{"compound": "MgCoO3", "space_group": "Pnma, orthorhombic", "method": "r2SCAN+U", "field gradient Vzz (Mg) [×10²¹ V/m²]": -1.52, "field gradient's asymmetry (Mg)": 0.59, "quadrupole coupling size (Mg) [MHz]": 7.33, "highest NQR line (Mg) [MHz]": 2.07, "field gradient Vzz (Co) [×10²¹ V/m²]": -13.7, "field gradient's asymmetry (Co)": 0.33}
{"compound": "Ag3AuTe2", "space_group": "I4132, cubic", "method": "DFT (r2SCAN)", "distance to the next valence band [eV]": 0.00}